Simulation summary

formula & space group & method & result \\
\hline
KI$_{5}$O$_{13}$ & P1, #1 & r2SCAN+rVV10 & conventional cell volume (19 atoms) 302.3 Å³ \\
Rb$_{3}$K$_{3}$Ag$_{2}$O$_{2}$ & Pmmm, #47 & PBE+D4 & conventional cell volume 332.3 Å³; number of formula units Z 1 \\